Computed values

Calculations on MgCdS2 (Pmc21) with PET-OMAD-S (machine-learned potential) yield a volume of the conventional unit cell (8 atoms) of 188.8 Å³. Calculations on Ir2NiO5 (Pnnm) with r2SCAN+U yield a volume of the conventional unit cell of 335.7 Å³ and a number of formula units Z of 4. Calculations on Ni3PtCo3Fe (P-4m2) with EAM (force field) yield a volume of the conventional unit cell of 90.67 Å³ and a number of formula units Z of 1. With PET-OMAD-S (machine-learned potential), we obtain for Cu2LaMg (Fm-3m) a volume of the conventional unit cell of 318.0 Å³ and a number of atoms in the cell of 16. Calculations on Ta2C (R-3m) with PET-OMAD-S (machine-learned potential) yield a volume of the conventional unit cell (hexagonal axes, 9 atoms) of 123.8 Å³. With r2SCAN+D3(BJ), we obtain for Sr2CuGe2O7 (P-421m) a volume of the conventional unit cell (Z = 2) of 354.3 Å³. With r²SCAN, we obtain for Ag2CuSO4F2 (Cm) a volume of the conventional unit cell (Z = 2) of 265.8 Å³. With PBEsol, we obtain for diamond cubic Si (Fd-3m) a volume of the conventional unit cell of 160.6 Å³ and a number of atoms in the cell of 8. With PET-OMAD-S (machine-learned potential), we obtain for NbZr3N4 (Cmmm) a volume of the conventional unit cell of 183.1 Å³, a number of formula units Z of 2 and a volume per atom of 11.44 Å³. Calculations on Al2K2Se3S (P1) with HSE06 yield a volume of the conventional unit cell (8 atoms) of 241.7 Å³. With OFR2, we obtain for orthorhombic SnTi3 a volume of the conventional unit cell (16 atoms) of 280.2 Å³ and a volume per atom of 17.51 Å³. Calculations on Zr4C2PCl2 (P6_3/mmc) with r²SCAN yield a volume of the conventional unit cell of 317.0 Å³ and a number of formula units Z of 2.